Computed values

Formula	Symmetry	Method	Remark	Result
Ag₂AlF₅	Cmcm, orthorhombic	DFT-r2SCAN	-	unit cell volume 456.3 Å³; number of formula units Z 4; volume per atom 14.26 Å³
NiTi2	Fm-3m	DFT-r2SCAN	-	volume of the conventional unit cell (12 atoms) 197.0 Å³
Pt₄Ni₃PdAu₄Ga₄	I4mm, tetragonal	PET-OMat-S (machine-learned potential)	-	cell volume V 477.1 Å³; number of atoms in the cell 32; volume per atom 14.91 Å³
CsRbH2Cl4	I422	SCAN+rVV10	-	volume of the conventional unit cell 435.4 Å³; number of formula units Z 2; volume per atom 27.21 Å³
ZnHfN₂	I4₁/amd, tetragonal	AM05	-	unit cell volume (16 atoms) 177.5 Å³
Cd₃HgMn₂Te₆	P3m1, trigonal	WC	not the ground state	volume of the conventional unit cell 392.7 Å³; number of formula units Z 1; volume per atom 32.72 Å³
Ni2Ga4O9	Pbam	PBE+U	-	conventional cell volume 395.7 Å³; number of formula units Z 2
In₄Sb₂AsP	P4̄2m, tetragonal	DFT-PBE	-	volume of the conventional unit cell 256.9 Å³; number of formula units Z 1
Na3NbS2Se2	Fmm2	r2SCANh	-	volume of the unit cell 783.1 Å³; number of formula units Z 4
LiMg	P6̄m2, hexagonal	MEAM (force field)	-	unit cell volume 42.02 Å³; number of formula units Z 1
ordered Al₀.₂₅In₀.₇₅Se₂	Cm, monoclinic	r2SCAN+D3(BJ)	-	cell volume V 604.7 Å³; number of atoms in the cell 24
C₆H₈N₂OS	P2₁/c, monoclinic	r2SCAN+rVV10	-	unit-cell volume (Z = 4) 715.0 Å³; volume per atom 9.930 Å³
wolframite-type GaTaO₄	-	DFT-HSE06	-	unit cell volume (Z = 2) 127.1 Å³; volume per atom 10.59 Å³
YCo₄Sn	Cmmm, orthorhombic	DFT-PBEsol	-	unit cell volume (Z = 2) 177.7 Å³; volume per atom 14.81 Å³
Sr₃SbBO₃	P6₃/mmc, hexagonal	DFT-r2SCAN	-	conventional cell volume 338.2 Å³; number of formula units Z 2
BaCoSi	P4/nmm, tetragonal	r2SCAN+rVV10	-	volume of the conventional unit cell (6 atoms) 152.0 Å³; volume per atom 25.33 Å³